Simulation summary

formula & space group & method & remark & result \\
\hline
ZrI3 & P63/mcm & r²SCAN+rVV10 & - & free-carrier plasma energy without interband screening 2.24 eV; smallest eigenvalue of the unscreened plasma frequency tensor 0.76 eV; lowest plasmon frequency 1.55 eV; photon-energy span of the clear window above the plasmon 1.43 eV; solar absorptance at zero transmittance 74 %; luminous transmittance of a 10 nm thick film 88 % \\
Fm-3m Co2FeAl(110) on P41212 SiO2(100) & - & r²SCAN+rVV10 & - & smallest cross-interface atomic separation 1.85 angstrom \\
orthorhombic NiScGe & Pnma, orthorhombic & r²SCAN, for the best-conducting or the mean polarisation & above a zero of ε1 at 1.19 eV that is too damped to count & E$_{pl}$ of the lowest plasmon mode (best-conducting or average polarization) 16.86 eV \\
orthorhombic In$_3$Ti$_3$Zr$_2$ & Immm, orthorhombic & r2SCAN meta-GGA & - & computed bandgap 0.00 eV \\
tetragonal InAgSb & I4mm, tetragonal & rev-vdW-DF2 & doubtful: it includes the strain energy of another functional's geometry & formation energy from the elements 0.13 eV atom⁻¹ \\
monoclinic Ga$_4$Ir$_2$La$_3$ & C2/m, monoclinic & r2SCAN meta-GGA & - & mean Bader charge on lanthanum atoms 1.50 e; mean Bader charge on iridium atoms -1.56 e; mean Bader charge on gallium atoms -0.34 e \\
CdSeO3 & Pnma & r2SCAN meta-GGA & - & specific isochoric heat capacity c$_v$ at T = 298 K 0.411 J/(g K) \\
NbMn4Ga & F-43m & r2SCAN meta-GGA & - & Ga 4p electron count per atom (filled states) 2.6; normalized first moment of the occupied Ga 4p projected density of states about E$_F$ -3.63 eV \\